Calculated properties

[r²SCAN] Ni₉EuSi₂ in No. 141, 151Eu Mössbauer spectrum: isomer shift at Eu nuclei (EuF₃ standard) = -3.4 mm/s, Eu quadrupole interaction eQV_zz = 2.49 mm/s, zz component of the Eu electric-field-gradient tensor in its principal axis system = 1.98 ×10²¹ V/m², Eu-site field-gradient asymmetry parameter = 0.00